{"compound": "Al2Te3", "space_group": "Cc", "method": "PBEsol", "unit cell volume (20 atoms) [Å³]": 621.5, "volume per atom [Å³]": 31.07}
{"compound": "Pb2Hg4Se3S3", "space_group": "P1", "method": "PET-OMAD-S (machine-learned potential)", "cell volume V [Å³]": 347.8, "number of atoms in the cell": 12}
{"compound": "As₂BeSi", "space_group": "Pmn2₁, no. 31", "method": "r2SCAN", "volume of the conventional unit cell [Å³]": 152.5, "number of formula units Z": 2}
{"compound": "LaNiO₄Sr", "space_group": "Cmcm, no. 63", "method": "PBE+U", "conventional cell volume (Z = 4) [Å³]": 373.2}
{"compound": "CTiZr₃", "space_group": "Pm3̄m, no. 221", "method": "r²SCAN+D3(BJ)", "unit cell volume [Å³]": 93.84, "number of atoms in the cell": 5, "volume per atom [Å³]": 18.77}
{"compound": "CrBiTe2", "space_group": "R-3m", "method": "r2SCAN", "volume of the unit cell (hexagonal axes, 12 atoms) [Å³]": 361.0}
{"compound": "MnP-type iridium monosilicide", "method": "r2SCAN", "unit-cell volume (Z = 4) [Å³]": 113.0}
{"compound": "B₂CaRh₃", "space_group": "P6/mmm, no. 191", "method": "r2SCAN", "unit cell volume (6 atoms) [Å³]": 78.00}
{"compound": "MgS₃SeZn₃", "space_group": "Pm, no. 6", "method": "PET-OMat-S (machine-learned potential)", "unit-cell volume [Å³]": 174.0, "number of formula units Z": 1}
{"compound": "MoO₆Re", "space_group": "Cmmm, no. 65", "method": "PET-MAD-S 1.6 (machine-learned potential)", "volume of the conventional unit cell [Å³]": 701.6, "number of formula units Z": 6}
{"compound": "AgS₈Sc₅", "space_group": "F4̄3m, no. 216", "method": "HSE06", "cell volume V [Å³]": 1238, "number of formula units Z": 4, "volume per atom [Å³]": 22.12}
{"compound": "Ca₂MgSe₃", "space_group": "P3̄m1, no. 164", "method": "r2SCAN", "volume of the unit cell [Å³]": 145.0, "number of atoms in the cell": 6}
{"compound": "Al₂BCuS₇Si", "space_group": "P3₁, no. 144", "method": "r2SCAN", "unit cell volume (36 atoms) [Å³]": 759.2}
{"compound": "aluminium (Al)", "space_group": "I4/mmm, no. 139", "method": "PBE", "volume of the unit cell (2 atoms) [Å³]": 34.09}
{"compound": "CoHf₃Hg₂Y₃", "space_group": "Amm2, no. 38", "method": "PBEsol", "unit-cell volume (18 atoms) [Å³]": 407.7}
{"compound": "CaMg₅P₄", "space_group": "P3̄m1, no. 164", "method": "PET-MAD-S 1.6+D3(BJ) (machine-learned potential)", "unit-cell volume [Å³]": 200.2, "number of atoms in the cell": 10}
{"compound": "MgCuZn2O4", "space_group": "Pm", "method": "MACE-MPA-0 (machine-learned potential)", "conventional cell volume [Å³]": 97.97, "number of formula units Z": 1}
{"compound": "Ac₂O₆TiZn", "space_group": "Fm3̄m, no. 225", "method": "r²SCANh", "unit cell volume [Å³]": 505.2, "number of atoms in the cell": 40}
{"compound": "ordered BaSn₀.₅Ge₀.₅", "space_group": "Amm2, no. 38", "method": "MACE-MPA-0 (machine-learned potential)", "conventional cell volume (8 atoms) [Å³]": 293.6}
{"compound": "LuP3O9", "space_group": "Cc", "method": "r2SCAN", "unit cell volume (Z = 4) [Å³]": 742.0}
{"compound": "As₃Mn₂P₅", "space_group": "P1, no. 1", "method": "HSE06", "cell volume V [Å³]": 155.0, "number of formula units Z": 1}
{"compound": "CsSe", "space_group": "P6̄m2, no. 187", "method": "r2SCAN", "unit cell volume [Å³]": 177.8, "number of atoms in the cell": 4}
{"compound": "BeZnS2", "space_group": "P3m1", "method": "rSCAN", "volume of the conventional unit cell (4 atoms) [Å³]": 67.78}
{"compound": "ordered AlP₀.₂₅As₀.₇₅", "space_group": "Cm, no. 8", "method": "r²SCAN+D3(BJ)", "volume of the unit cell [Å³]": 352.7, "number of atoms in the cell": 16, "volume per atom [Å³]": 22.04}
{"compound": "hexagonal antiperovskite Ba₃LiN", "method": "r2SCAN", "cell volume V (10 atoms) [Å³]": 407.3, "volume per atom [Å³]": 40.73}
{"compound": "Fe₈Ir", "space_group": "I4/mmm, no. 139", "method": "r2SCAN", "unit cell volume [Å³]": 219.4, "number of atoms in the cell": 18}
{"compound": "In₂Ni₉Ti", "space_group": "P4/mmm, no. 123", "method": "r2SCAN", "conventional cell volume (Z = 1) [Å³]": 146.4, "volume per atom [Å³]": 12.20}
{"compound": "GaIn₃N₄", "space_group": "P4̄3m, no. 215", "method": "r2SCAN", "unit cell volume [Å³]": 116.1, "number of formula units Z": 1}
{"compound": "ordered Zr₀.₇₅Hf₀.₂₅Zn", "space_group": "P4/mmm, no. 123", "method": "vdW-DF3-opt1", "unit cell volume [Å³]": 141.5, "number of atoms in the cell": 8}
{"compound": "BaPt₃Si₂", "space_group": "P6/mmm, no. 191", "method": "PET-OMat-S (machine-learned potential)", "unit cell volume (Z = 1) [Å³]": 113.5}
{"compound": "CdMg₃S₄", "space_group": "P4̄3m, no. 215", "method": "HSE06", "conventional cell volume [Å³]": 186.8, "number of formula units Z": 1}
{"compound": "Ag4LiZn3", "space_group": "Im-3m", "method": "AM05", "cell volume (Z = 2) [Å³]": 238.5}